{"formula": "LiBiS₂", "sg": "R3̄m", "xc": "r²SCAN", "max(me*, mh*) over all directions [m0]": 17.36}